Computed values

At the DFT-r2SCAN level, monoclinic CsYbP2O7 (P21/c) shows a C44 of 21.0 GPa, a C55 of 18.2 GPa, a C66 of 51.7 GPa, a C15 of 3.5 GPa, a C25 of 0.9 GPa and a C35 of 3.0 GPa.
According to DFT-r2SCAN, monoclinic CuGe2P3 (Cc) has a valence-band separation Ev1 − Ev2 of 0.18 eV.
At the DFT-r2SCAN level, triclinic CsGd(CO3)2 (P-1) shows a per-atom electron population of the occupied Cs(5p) states of 5.9, a centroid of the occupied Cs 5p PDOS (E_VBM = 0) of -6.09 eV, a per-atom electron population of the occupied Gd(5d) states of 1.1, a centroid of the occupied Gd 5d PDOS (E_VBM = 0) of -3.59 eV, a per-atom electron population of the occupied Gd(4f) states of 7.1 and a centroid of the occupied Gd 4f PDOS (E_VBM = 0) of -2.61 eV.
According to DFT-r2SCAN, tetragonal W5Si3 (remark: metallic, and in good metals electrons carry most of the heat) has a Pugh's ductility index (B/G) of 2.12, a longitudinal speed of sound of 5.68 km/s, a transverse speed of sound of 3.05 km/s, an average sound speed v_avg of 3.41 km/s, a Debye temperature (ΘD) of 418 K and a minimum lattice thermal conductivity of 1.1 W/m-K.
According to r2SCAN+rVV10, monoclinic C8H12Cl6N4O2Re (P21/c) has an electric field gradient Vzz at Re of 4.54 ×10²¹ V/m², a (Vxx − Vyy)/Vzz at the Re site of 0.88, a size of the Re NMR quadrupolar coupling CQ of 213 MHz, a highest nuclear quadrupole resonance frequency of rhenium of 57.4 MHz, an electric field gradient Vzz at O of -14.6 ×10²¹ V/m² and a (Vxx − Vyy)/Vzz at the O site of 0.73.
According to optB88-vdW, orthorhombic AuGe4 (Ccce) has an E_f of 0.2 eV atom⁻¹.
According to r2SCAN with HSE06 band edges, Rb_{i} in monoclinic RbTaO3 (Δμ at the growth limit of lowest defect ΔHf) (remark: further charges may be stable) has a formation energy (EF = Eg/2) of -0.37 eV.
At the DFT-r2SCAN level, trigonal Au4ZnIn2Sn3 (P3m1) shows an Au 5d partial density of states at the Fermi level per eV per Au atom of 0.095, a Zn 3d partial density of states at the Fermi level per eV per Zn atom of 0.005, an In 5s partial density of states at the Fermi level per eV per In atom of 0.12, an In 5p partial density of states at the Fermi level per eV per In atom of 0.32, a Sn 5s partial density of states at the Fermi level per eV per Sn atom of 0.10 and a Sn 5p partial density of states at the Fermi level per eV per Sn atom of 0.40.
According to PBE0, a Si_{Sc}-Si_{Sc} pair in bixbyite Sc2O3 has a triple donor level (+3/+2) above Ev of 1.00 eV, a transition level (+2/0) above Ev of 5.29 eV and a transition level (0/−2) above Ev of 5.49 eV.
At the r2SCAN + SOC level, orthorhombic Sr3GeO (Imma) (remark: The undoped crystal's own electrons and holes change the coefficient by 10 μV/K or more up to 10¹⁸ per cm³ at 600 K and up to 10¹⁹ at 900 K, and the second set's often at heavier doping and lower temperature too. Those values hang on the gap, and on giving electrons and holes the same relaxation time. r2SCAN usually makes a gap too narrow. HSE06 gives these bands a gap of 0.56 eV) shows an electrical conductivity per relaxation time σ/τ of the undoped material at 300 K of 0.00042 ×10¹⁸ per Ω m s, an electrical conductivity per relaxation time σ/τ of the undoped material at 600 K of 0.065 ×10¹⁸ per Ω m s and an electrical conductivity per relaxation time σ/τ of the undoped material at 900 K of 0.47 ×10¹⁸ per Ω m s.
According to r2SCAN+rVV10 with HSE06 band edges, R-3m TlBiS2(0001) on I-42d CuInSe2(101) has a band offset VBM(TlBiS2) − VBM(CuInSe2) of 0.965 eV and a band offset CBM(TlBiS2) − CBM(CuInSe2) of 0.620 eV.
At the DFT-r2SCAN level, monoclinic KIn5S8 (C2/m) shows a valence-band separation Ev1 − Ev2 of 0.05 eV.
At the DFT-r2SCAN level, the PdSn3/zinc oxide (10-10) metal-semiconductor junction shows an interface energy per unit area of 0.86 J/m².
According to DFT-r2SCAN, BaGeN2 (Cmce) (at 300 K) has a phonon frequency below which 50% of the heat is carried for a grain size of 100 nm of 70 1/cm and a phonon frequency below which 90% of the heat is carried for a grain size of 100 nm of 381 1/cm.
According to DFT-r2SCAN, Fe2Rh5Pt5 (C2/m) has a nearest-neighbour bond length d(Fe–Rh) of 2.66 angstrom, a nearest-neighbour bond length d(Rh–Pt) of 2.66 angstrom, a distance between nearest platinum atoms of 2.68 angstrom and a distance between nearest rhodium atoms of 2.68 angstrom.
At the DFT-r2SCAN level, orthorhombic ScRu3B4 (Cmcm) shows a C11 of 506 GPa, a C12 of 167 GPa, a C13 of 124 GPa, a C22 of 510 GPa, a C23 of 175 GPa and a C33 of 521 GPa.
According to HLE17, AgAu3Al4O8 (Imm2) has a computed energy gap of 1.3 eV.
According to DFT-HSE06, a F_{i}-Li_{Zn} pair in monoclinic InGaZnO4 (P2/m) (atomically ordered alloy) (remark: Li_Zn–F_i(+2) can rearrange into a lower defect; Li_Zn–F_i can rearrange into a lower defect; F_i can rearrange into a lower defect) has a pair binding energy (EF at the VBM, positive if bound) of 0.32 eV.
At the DFT-r2SCAN level, PdAg2S (Cmcm) shows a bulk modulus K of 84 GPa.
At the DFT-HSE06 level, Rb2Zr(IO3)6 (R-3) shows a computed minimum vertical gap between the valence and conduction bands of 4.98 eV, a computed band gap including spin-orbit coupling of 4.68 eV and a computed spin-orbit-corrected direct band-gap energy of 4.90 eV.
Measurements on unstrained MoO3 (Pnma) find an electronic permittivity of 5.31. At the DFT-r2SCAN level, β′-MoO3 (P21/c) ([010], [001] shear strain component = +2.25%) (remark: doubtful: the cell may not be fully relaxed) shows a frequency of the lowest Γ-point optical mode (negative values denote imaginary frequencies) of 36.91 1/cm and an orientationally averaged electronic relative permittivity εr,∞ of 5.479.
At the r2SCAN+rVV10 level, orthorhombic KGaSb4 (Pnma) shows a centroid of the occupied Sb 5s PDOS (E_VBM = 0) of -9.01 eV, a per-atom electron population of the occupied Sb(5p) states of 3.4 and a centroid of the occupied Sb 5p PDOS (E_VBM = 0) of -2.57 eV.
At the DFT-HSE06 level, Sn2SeTe (Pmn21) (+2.4% uniaxial strain along [100], other dimensions held) shows a computed energy gap of 1.1 eV.
According to r2SCAN with HSE06 band edges, V_{Al} in α-Al2O3 (R-3c) (remark: further charges may be stable) has a triple acceptor level (−2/−3) above Ev of 3.39 eV and a triple acceptor level (−2/−3) below Ec of 4.70 eV.
At the DFT-r2SCAN level, tetragonal Mg4Sb2N (I4/mmm) shows an elastic shear modulus of 23.3 GPa, a modulus of elasticity in tension of 62.7 GPa, a Poisson's ratio (μ) of 0.34, a mass density of 4.35 g/cm^3, a bulk modulus of elasticity of 67.2 GPa and a universal anisotropy index (5G_V/GR + KV/KR − 6) of 2.0.
At the DFT-r2SCAN level, rhombohedral ZnTiF6 (R-3) shows a valence band edge slope dE_v/dT at 300 K with fixed lattice parameters of 0.81 meV/K, a shift of the valence band top due to zero-point vibrations in a fixed cell of 535 meV and an electron–phonon renormalisation of the valence band maximum at 300 K with fixed lattice parameters of 655 meV.
At the r2SCAN+rVV10 level, triclinic VS2I2 (P-1) shows a distance between nearest sulfur atoms of 1.99 angstrom, a nearest-neighbour bond length d(V–S) of 2.39 angstrom and a nearest-neighbour bond length d(V–I) of 2.85 angstrom.
At the DFT-HSE06 level, S on O's site next to Ta on Hf's site in monoclinic HfO2 (P21/c) (remark: a level of S_O–Ta_Hf may be missing) shows a total magnetic moment in charge state +3 of 0 μB, a total magnetic moment in charge state +1 of 0 μB, a total magnetic moment in charge state 0 of 1 μB and a total magnetic moment in charge state -1 of 2 μB.
At the DFT-r2SCAN level, monoclinic Co4Ni2Ir3 (C2/m) shows a computed energy gap of 0.0 eV.
According to r2SCAN+U, monoclinic NiGa2GeO6 (C2/c) has a conduction-band effective mass of 0.30 m₀.
At the HSEsol+SOC level, a tetragonal NbRh2Al3(110) slab (P4/mmm) (film 10.4 angstroms in thickness) shows a computed energy gap of 0.0 eV.
According to HISS, a tetragonal Sc5CoNi4(110) slab (P4/mmm) (film 6.6 angstroms in thickness) (remark: doubtful: it includes the strain energy of another functional's geometry) has an E_surf of 1.6 J/m².